Computed values

r2SCAN predicts that the hafnium niobium nitride HfNb3N4 [C2/m] has a mean distance d_avg of the 6 nearest atoms from the Nb site of 2.248 angstrom.